DFT results

* MgCo₄Ga₅ [P4/mmm, No. 123]: r2SCAN net spin moment 0.00 μB per atom
* CsAuNpTe₃ [Cmcm, No. 63]: r²SCAN+rVV10 net spin moment 0.00 μB per atom